monoclinic C9H16O5 (P21, No. 4) by r2SCAN + SOC → spin splitting ΔE_VB 0.00 meV, conduction band spin-splitting energy 0.00 meV